{"formula": "UCu₂Si₂", "sg": "I4/mmm, #139", "xc": "r2SCAN", "unit cell volume [Å³]": 158.5, "number of formula units Z": 2, "volume per atom [Å³]": 15.85}
{"formula": "SrPt₂ZnGe", "sg": "I-4m2, #119", "xc": "PBEsol", "unit cell volume [Å³]": 195.8, "number of formula units Z": 2}